- tetragonal IrNiCaGe2 (I-4m2, tetragonal): r²SCAN formation enthalpy -0.62 eV/atom
- K3AsS4 (I-42m): LAK (remark: doubtful: it includes the strain energy of another functional's geometry) formation enthalpy -0.98 eV/atom
- orthorhombic Ga2PbS2Se2 (Cccm, orthorhombic): GGA-PBEsol formation enthalpy -0.63 eV/atom
- Sr2BaBN3 (P4/mmm): PET-OMAD-S (machine-learned potential) formation enthalpy -0.93 eV/atom
- Re2GaC (P-6m2): RPA@r2SCAN formation enthalpy 0.16 eV/atom
- rhombohedral Be2BaK2F8 (R-3m, rhombohedral): r²SCAN formation enthalpy -3.61 eV/atom
- Ba2CaPd3Sb4 (P-4m2): r2SCAN+rVV10 formation enthalpy -0.92 eV/atom
- monoclinic HfRb2Cl2I4 (C2/m, monoclinic): MS1 formation enthalpy -1.59 eV/atom
- tetragonal TcThAsN (P4/nmm, tetragonal): r²SCAN formation enthalpy -1.23 eV/atom
- rhombohedral Ag7Mg2Ba3 (R-3m, rhombohedral): r²SCAN formation enthalpy -0.19 eV/atom
- LiCuInAlTe3S (P1): HSE formation enthalpy -0.71 eV/atom
- cubic Ni4MnLaH7 (F-43m, cubic): r²SCAN formation enthalpy -0.25 eV/atom